Calculated properties

Calculations on SrLaAuSe₃ (P2₁/m) with r2SCAN+rVV10 yield a mean Bader basin volume (Sr) of 19.6 Å³, a mean Bader basin volume (La) of 21.3 Å³, a mean Bader basin volume (Au) of 23.1 Å³ and a mean Bader basin volume (Se) of 33.9 Å³.